{"compound": "SrSn₃Sb₄", "space_group": "No. 221", "system": "wavelength: 633, thickness: 10", "method": "DFT (PBE)", "C*": 5, "solar absorptance of a flat surface [%]": 19, "VLT of a 10 nm film [%]": 30, "spectral width of the hyperbolic region [eV]": 0.00}